First-principles data

- LiYBr4 (P2/m): PET-MAD-S 1.6+D3(BJ) (machine-learned potential) conventional cell volume (6 atoms) 173.6 Å³
- RhYH6 (R-3m): PBEsol conventional cell volume (hexagonal axes, Z = 3) 189.3 Å³
- Ac4Si3 (I-43d): r2SCAN conventional cell volume (28 atoms) 927.4 Å³
- Co4RhTi (F-43m): MACE-MPA-0 (machine-learned potential) conventional cell volume 295.8 Å³, number of formula units Z 4